formula  space group  measured  method  remark  net moment [μB/atom]
monoclinic Fe2O6U  P21  -  DFT-r2SCAN  -  0.00
monoclinic CsF3Fe  C2/m  CsF3Fe (6H hexagonal perovskite, P63/mmc): saturation moment per atom 0.262 μB (4.2 K)  r2SCAN+U  -  0.40
LaScIr2  Fm-3m  -  DFT-r2SCAN  the magnetic order is undecided  0.06
CuMnO3  P-1  -  r2SCAN+U  -  0.40